Calculated properties

Formula	Space group	System	Theory	Colour coordinate a*	CIELAB b*	CIELAB chroma	Solar absorptance of a flat surface [%]	Daylight transmittance at a film thickness of 10 nm [%]	Width of the photon-energy interval showing hyperbolic behaviour [eV]
KBa2Nb3O9	P-3m1	wavelength: 1000, thickness: 10	r2SCAN meta-GGA	46	-15	48	46	98	0.00